First-principles data

crystal	symmetry	case	method	remark	E_surf [J m⁻²]
(110)-oriented ZnAlCrS4 surface	Imma	terminated by a half layer of Zn over 2 S	r²SCAN	-	0.74
(10-1)-oriented Cs3InSb2 surface	C2/m	-	r²SCAN	-	0.12
(1-10)-oriented Cu3V2O8 surface	P-1	-	r²SCAN	-	0.60
(11-26)-oriented NbW9 surface	R-3m	-	r²SCAN	-	3.89
(01-11)-oriented Ba2O surface	P-3m1	-	r2SCAN+rVV10	-	0.35
(114)-oriented ScNiIrSi3 surface	I4/mmm	non-spin-polarized	r²SCAN	-	1.66
CuP2O6	C2/c	(110) surface	r²SCAN	-	0.48
InAl4PAs4	Cm	(010) surface, 8.1 Å film	rMS-RPBEl	doubtful: it includes the strain energy of another functional's geometry	0.65
(001)-oriented Cr3Ir2Au2 surface	P2/m	-	r²SCAN	-	0.97
(211)-oriented Ti2NbBi surface	P42/mmc	-	r²SCAN	-	1.39
ScRu2Ga	P4/mmm	(102) surface	r²SCAN	-	1.96
(211)-oriented BaIn surface	Pm-3m	-	r²SCAN	-	0.55